Calculated properties

compound & method & result \\
\hline
rhombohedral molybdenum disulfide (0001) covered by orthorhombic barium carbonate (001) & r2SCAN+rVV10 & work of separation 0.29 J/m²; closest atomic contact across the interface 3.18 Å; interface dipole (ID) -0.40 eV \\
Pm-3m LaMg(100) on Pm-3m YZn(100) & r2SCAN+rVV10 & work of separation 2.15 J/m²; closest atomic contact across the interface 2.94 Å; work function of LaMg minus that of YZn -1.84 eV \\
cubic tin telluride (110) covered by chalcopyrite silver gallium telluride (101) & r2SCAN+rVV10 & work of separation 0.37 J/m²; closest atomic contact across the interface 2.79 Å; interface dipole (ID) 0.08 eV \\
Pm-3m LaPd3(111) on Fm-3m Ir2P(111) & r2SCAN+rVV10 & work of separation 2.88 J/m²; closest atomic contact across the interface 2.34 Å; work function of LaPd$_{3}$ minus that of Ir$_{2}$P -1.35 eV \\
cubic gallium antimonide (110) covered by cubic zinc gallate (110) & r2SCAN+rVV10 & work of separation 1.08 J/m²; closest atomic contact across the interface 1.93 Å; interface dipole (ID) 0.24 eV \\
Pm-3m YAg(110) on Pm-3m YPd3(110) & r2SCAN+rVV10 & work of separation 3.55 J/m²; closest atomic contact across the interface 2.67 Å; work function of YAg minus that of YPd$_{3}$ -1.03 eV \\
orthorhombic Cs$_{2}$P$_{3}$(111) covered by orthorhombic AlInN$_{2}$(110) [wurtzite (10-10)] & r2SCAN+rVV10 & work of separation 0.56 J/m²; closest atomic contact across the interface 2.52 Å; interface dipole (ID) 2.04 eV \\
cubic boron arsenide (111)B covered by trigonal palladium thiophosphate (0001) & r2SCAN+rVV10 & work of separation 0.87 J/m²; closest atomic contact across the interface 1.90 Å; interface dipole (ID) -0.24 eV \\